WHfO$_4$ [P2$_1$3, no. 198]
functional: DFT-PBEsol
volume of the conventional unit cell (24 atoms): 242.0 Å³

Ti$_5$Ni$_3$ [Im$\bar{3}$m, no. 229]
functional: MACE-MPA-0 (machine-learned potential)
volume of the conventional unit cell (16 atoms): 226.9 Å³

Ba3SrN2F2 [Cm]
functional: hybrid DFT (HSE06)
volume of the conventional unit cell: 351.5 Å³
number of formula units Z: 2
volume per atom: 21.97 Å³

AlIn$_3$Ge$_4$O$_{14}$ [R$\bar{3}$m, no. 166]
functional: DFT-PBEsol
volume of the conventional unit cell (hexagonal axes): 676.5 Å³
number of formula units Z: 3

TiMoS$_2$Te$_2$ [P3m1, no. 156]
functional: SCAN+rVV10
volume of the conventional unit cell (6 atoms): 133.8 Å³
volume per atom: 22.30 Å³

Zn$_3$SiP$_2$Se$_2$ [P$\bar{4}$m2, no. 115]
functional: r2SCAN+rVV10
volume of the conventional unit cell: 163.8 Å³
number of formula units Z: 1

TiNi2Ag [Fm-3m]
functional: DFT-PBEsol
volume of the conventional unit cell (16 atoms): 208.6 Å³

Ca$_2$LiPt$_4$Ge$_3$ [P$\bar{4}$m2, no. 115]
functional: MS-B86bl
volume of the conventional unit cell: 184.1 Å³
number of atoms in the cell: 10